{"compound": "HfTe2S", "space_group": "P21/m", "method": "r2SCAN+D3(BJ)", "volume of the conventional unit cell [Å³]": 202.7, "number of formula units Z": 2, "volume per atom [Å³]": 25.34}
{"compound": "CuRu2W", "space_group": "Fm-3m", "method": "r2SCAN-L", "volume of the conventional unit cell [Å³]": 223.9, "number of atoms in the cell": 16}
{"compound": "Ge2TeSe", "space_group": "R3m", "method": "r2SCAN+rVV10", "volume of the conventional unit cell (hexagonal axes, 12 atoms) [Å³]": 321.8, "volume per atom [Å³]": 26.82}
{"compound": "Ag8Ba3", "space_group": "C2/m", "method": "r2SCAN meta-GGA", "volume of the conventional unit cell [Å³]": 604.6, "number of atoms in the cell": 22}